First-principles data

Compound; Space group; Method; Remark; Result
CdTiO3; Pnma; PBEsol; -; "volume of the unit cell 218.1 Å³; number of atoms in the cell 20; volume per atom 10.90 Å³"
monoclinic LiSeS7; Cm; r2SCAN+D3(BJ); -; "cell volume V (Z = 2) 379.8 Å³; volume per atom 21.10 Å³"
orthorhombic ZrSiO4; Cmmm; PET-OMat-S+D3(BJ) (machine-learned potential); -; volume of the conventional unit cell (Z = 2) 124.4 Å³
geikielite (MgTiO3); R-3; optB86b-vdW; -; cell volume (hexagonal axes, 30 atoms) 309.6 Å³
MgSeO4; I-4; HSEsol; -; "unit cell volume 226.4 Å³; number of atoms in the cell 12; volume per atom 18.87 Å³"
trigonal Sn3SSeTe; P3m1; LDA; -; volume of the conventional unit cell (Z = 1) 159.9 Å³
orthorhombic AlB3N4; Imm2; GFN1-xTB (tight binding); doubtful: it relaxed to a cell whose proportions differ from the given one's by over 8%; "unit cell volume (Z = 2) 184.1 Å³; volume per atom 11.51 Å³"
Cu2ZnSnSe3Te; Cm; r2SCAN; -; "unit cell volume 391.1 Å³; number of atoms in the cell 16"
tetragonal Mo5Ge3; I4/mcm; r2SCAN; -; "unit-cell volume 480.6 Å³; number of atoms in the cell 32"
monoclinic Rb2Zn2Mo3O12; P2_1/c; r2SCAN+U; -; volume of the conventional unit cell (Z = 4) 1281 Å³
monoclinic Bi3Te4; C2/m; rev-vdW-DF2; -; "cell volume V (Z = 2) 483.5 Å³; volume per atom 34.53 Å³"
orthorhombic La3FeO6; Cmc2_1; r2SCAN+U; -; unit cell volume (40 atoms) 635.6 Å³
monoclinic In2AlGaO6; Cm; SevenNet-0 (machine-learned potential); -; "cell volume 246.6 Å³; number of formula units Z 2"
trigonal PdCu3Au3In5; P3m1; PET-OMat-S (machine-learned potential); -; volume of the conventional unit cell (Z = 1) 245.3 Å³
monoclinic Ir2CoNi; C2/m; PBEsol; -; "unit cell volume 99.77 Å³; number of atoms in the cell 8"
tetragonal Ta4N5; I4/m; r2SCAN; -; volume of the conventional unit cell (18 atoms) 201.9 Å³
cubic ZnCu4In; F-43m; r2SCAN; -; "cell volume 329.2 Å³; number of formula units Z 4"
monoclinic Ba2BiSbO5; P2_1; r2SCAN; -; "unit cell volume (18 atoms) 329.7 Å³; volume per atom 18.32 Å³"
monoclinic La12Y11BiO24(O2)12; Cm; r2SCAN; -; "cell volume V 2048 Å³; number of atoms in the cell 144"
rhombohedral GaAl2B2Sb5; R3m; PET-MAD-S 1.6 (machine-learned potential); -; cell volume V (hexagonal axes, 30 atoms) 737.8 Å³
Au4Cu; C2/m; PET-OMAD-S (machine-learned potential); -; unit-cell volume (Z = 2) 159.2 Å³
cubic Sc3Zn3O; Fd-3m; r2SCAN; -; "volume of the conventional unit cell 1709 Å³; number of atoms in the cell 112"
NaBaSeF; P4/nmm; PBEsol; -; "volume of the conventional unit cell (8 atoms) 188.5 Å³; volume per atom 23.56 Å³"
cubic MgHfZn2; Fm-3m; PBEsol; -; cell volume (16 atoms) 269.7 Å³
orthorhombic SiP2; Pnma; r2SCAN+D3(BJ); -; "volume of the unit cell 487.3 Å³; number of atoms in the cell 24"
cubic HfSc3N4; Pm-3m; rSCAN; -; unit cell volume (8 atoms) 90.78 Å³
Co3B; Pnma; r2SCAN; -; unit cell volume (16 atoms) 147.8 Å³
tetragonal TaIr2Ga2; I4/mmm; r2SCAN; -; "unit cell volume 150.9 Å³; number of atoms in the cell 10"
monoclinic Ba2RhNpS6; C2/m; r2SCAN; -; "volume of the conventional unit cell 977.2 Å³; number of atoms in the cell 40"
orthorhombic GaAlAs2; Pmc2_1; PET-OMAD-S (machine-learned potential); -; unit cell volume (8 atoms) 182.6 Å³
ThCu2Sb2; P-3m1; MACE-MPA-0 (machine-learned potential); -; "unit cell volume 118.6 Å³; number of formula units Z 1"
tetragonal Sc2Zn; I4/mmm; LDA; -; "unit-cell volume 115.8 Å³; number of atoms in the cell 6"